LaNb4O6 in P4/mmm
functional: r2SCAN
total magnetic moment per formula unit: 0.00 μB

MgAl2VO6 in P1
functional: r2SCAN+U
magnetic moment: 1.0 μB per formula unit

Cr2SiO4 in Fddd
functional: r2SCAN+rVV10
remark: in its own antiferromagnetic order
net moment m per formula unit: 0.00 μ_B

NaNiMn2O6 in Cm
functional: PBE
net moment per formula unit: 5.0 μB

Li2Hf(CN2)3 in R-3c
functional: r2SCANh
net magnetic moment: 0.00 μB per formula unit

YRhPO in P4/nmm
functional: r2SCAN
magnetic moment: 0.00 μB per formula unit

Ce2AuP2O in C2/m
functional: optPBE-vdW
remark: another spin order may be lower
total magnetization: 1.61 μB per formula unit

BaFe2P2I2 in Immm
functional: LDA
remark: another spin order may be lower
total magnetization: 2.25 μB per formula unit

Ti3N in P42/mnm
functional: r2SCAN
net magnetic moment: 0.00 μB/formula unit

InAl3N4 in Cm
functional: r2SCAN
magnetic moment: 0.00 μB per formula unit

NaNiHF2 in P4/mmm
functional: r2SCAN+rVV10
total magnetization: 0.00 μB per formula unit

elpasolite Cs2KCoF6
functional: r2SCAN+U
remark: the magnetic order is undecided
total magnetization: 4.0 μB per formula unit